crystal & space group & system & method & remark & result \\
\hline
CaRhSb$_{2}$ & P4/nmm & - & r2SCAN meta-GGA & - & rhodium site moment 0.26 Bohr magnetons \\
RhPd$_{5}$ & P4/mmm & - & r2SCAN meta-GGA & - & T$_{C}$ 602 K; mean-field ordering temperature 1020 K; paramagnetic Curie temperature θ$_{p}$ 896 K; spin wave (SW) bandwidth W$_{SW}$ 1070 meV \\
Hf$_{4}$Zr$_{2}$CN$_{5}$ & C2/m & (0 1 0) facet, 4.8 Å film & SOGGA & doubtful: it includes the strain energy of another functional's geometry & γ$_{surf}$ 3.3 J m-2 \\
CaZr$_{2}$O$_{2}$N$_{2}$ & Pnma & - & rev-vdW-DF2 & - & E$_{form}$ -2.5 eV/atom \\
LaCuMgSe$_{3}$ & P2$_{1}$/m & - & r2SCAN meta-GGA & - & √⟨u_a²⟩ of Mg at 298 K 0.111 angstrom; rms displacement of Mg along the b axis at 298 K 0.114 angstrom; u$_{rms}$,∥c(Mg, 298 K) 0.113 angstrom; √⟨u_a²⟩ of Se at 298 K 0.099 angstrom; rms displacement of Se along the b axis at 298 K 0.090 angstrom; u$_{rms}$,∥c(Se, 298 K) 0.094 angstrom \\
chalcopyrite LiInTe$_{2}$ & - & - & r2SCAN+SOC & - & Seebeck coefficient at zero doping and T = 900 K -23 μV K⁻¹ \\
Ba7Ca5 & C2/m & - & r2SCAN meta-GGA & - & worst-axis resistivity scaling figure of merit ρ$_{0}$ × λ 72.1 ×10⁻¹⁶ Ω m²; degree of spin polarization of the current -14 % \\
BaRhIrCu & R3m & - & r2SCAN meta-GGA & - & modulus of the Rh atomic spin moment with SO coupling 0.50 Bohr magnetons; modulus of the Ir atomic spin moment with SO coupling 0.47 Bohr magnetons; net μ$_{spin}$ (SOC) 0.92 μB per formula unit \\